Formula & Symmetry & Method & Result \\
\hline
Bi$_2$S$_6$O$_{21}$ & P-1 & r2SCAN shifted to the HSE06 gap + spin-orbit coupling & static index of refraction (electronic only) 1.76; optical dielectric constant 3.08; real refractive index (589 nm) 1.78; birefringence Δn at long wavelengths 0.036; Δn at 589 nm 0.040; Abbe number 37 \\
MnCuK$_2$Cl$_6$ & I4/mmm & r2SCAN+U shifted to the HSE06 gap & static index of refraction (electronic only) 2.21; optical dielectric constant 4.90; real refractive index (589 nm) 2.83; birefringence Δn at long wavelengths 0.409; Δn at 589 nm 0.374; direct optical absorption onset E$_{onset}$ at 1 μm⁻¹ 1.62 eV \\
C$_4$H$_{10}$Cl$_2$CuN$_2$O$_4$ & C2/c & r2SCAN+rVV10 shifted to the HSE06 gap & static index of refraction (electronic only) 1.66; optical dielectric constant 2.75; real refractive index (589 nm) 1.68; birefringence Δn at long wavelengths 0.117; Δn at 589 nm 0.126; Abbe number 42 \\
Ca3Sb2Te2S4 & R-3m & r2SCAN+rVV10 shifted to the HSE06 gap & static index of refraction (electronic only) 3.21; optical dielectric constant 10.3; real refractive index (589 nm) 4.00; birefringence Δn at long wavelengths 0.183; Δn at 589 nm 0.669; direct optical absorption onset E$_{onset}$ at 1 μm⁻¹ 1.76 eV \\
MoO$_8$P$_2$ & C2/m & r2SCAN+rVV10 shifted to the HSE06 gap & static index of refraction (electronic only) 1.98; optical dielectric constant 3.93; real refractive index (589 nm) 2.07; birefringence Δn at long wavelengths 0.123; Δn at 589 nm 0.169; direct optical absorption onset E$_{onset}$ at 1 μm⁻¹ 3.19 eV \\
U$_2$MgCa$_3$N$_6$ & C2/m & r2SCAN shifted to the HSE06 gap & static index of refraction (electronic only) 2.45; optical dielectric constant 6.02; real refractive index (589 nm) 2.61; birefringence Δn at long wavelengths 0.190; Δn at 589 nm 0.225; direct optical absorption onset E$_{onset}$ at 1 μm⁻¹ 2.35 eV \\
C10H14Cl4CoN4 & C2/c & r2SCAN+rVV10 shifted to the HSE06 gap & static index of refraction (electronic only) 1.70; optical dielectric constant 2.89; real refractive index (589 nm) 1.73; birefringence Δn at long wavelengths 0.192; Δn at 589 nm 0.205; Abbe number 33 \\
RaEu2PdO5 & P4/mbm & r2SCAN shifted to the HSE06 gap & static index of refraction (electronic only) 2.55; optical dielectric constant 6.53; real refractive index (589 nm) 3.26; birefringence Δn at long wavelengths 0.111; Δn at 589 nm 0.268; direct optical absorption onset E$_{onset}$ at 1 μm⁻¹ 2.32 eV \\
InPb$_2$NaCl$_6$ & R3 & r2SCAN+rVV10 shifted to the HSE06 gap & static index of refraction (electronic only) 2.02; optical dielectric constant 4.08; real refractive index (589 nm) 2.10; birefringence Δn at long wavelengths 0.005; Δn at 589 nm 0.014; Abbe number 16 \\
Ca$_4$SrP$_8$ & C2/m & r2SCAN shifted to the HSE06 gap & static index of refraction (electronic only) 2.86; optical dielectric constant 8.18; real refractive index (589 nm) 3.37; birefringence Δn at long wavelengths 0.154; Δn at 589 nm 0.281; direct optical absorption onset E$_{onset}$ at 1 μm⁻¹ 2.19 eV \\
HfTe$_5$ & Cm & r2SCAN+rVV10 shifted to the HSE06 gap & static index of refraction (electronic only) 4.80; optical dielectric constant 23.0; real refractive index (589 nm) 3.53; birefringence Δn at long wavelengths 2.556; Δn at 589 nm 0.222; direct optical absorption onset E$_{onset}$ at 1 μm⁻¹ 0.91 eV \\
CuLa$_2$SbS$_5$ & Cmc2$_1$ & r2SCAN shifted to the HSE06 gap & static index of refraction (electronic only) 3.18; optical dielectric constant 10.1; real refractive index (589 nm) 3.12; birefringence Δn at long wavelengths 0.366; Δn at 589 nm 0.417; direct optical absorption onset E$_{onset}$ at 1 μm⁻¹ 1.25 eV \\
ULi$_7$Se$_6$ & R3 & r2SCAN shifted to the HSE06 gap & static index of refraction (electronic only) 2.31; optical dielectric constant 5.33; real refractive index (589 nm) 2.56; birefringence Δn at long wavelengths 0.064; Δn at 589 nm 0.103; direct optical absorption onset E$_{onset}$ at 1 μm⁻¹ 2.56 eV \\
CsYN$_4$H$_8$ & C2/c & r2SCAN shifted to the HSE06 gap & static index of refraction (electronic only) 1.65; optical dielectric constant 2.71; real refractive index (589 nm) 1.67; birefringence Δn at long wavelengths 0.031; Δn at 589 nm 0.040; Abbe number 33 \\
RaCo$_2$P$_2$O$_8$ & R-3 & r2SCAN+U shifted to the HSE06 gap & static index of refraction (electronic only) 1.74; optical dielectric constant 3.04; real refractive index (589 nm) 1.76; birefringence Δn at long wavelengths 0.010; Δn at 589 nm 0.011; Abbe number 55 \\
Ti$_2$PdAgF$_{11}$ & C2/m & r2SCAN shifted to the HSE06 gap & static index of refraction (electronic only) 1.72; optical dielectric constant 2.95; real refractive index (589 nm) 1.77; birefringence Δn at long wavelengths 0.120; Δn at 589 nm 0.168; Abbe number 13 \\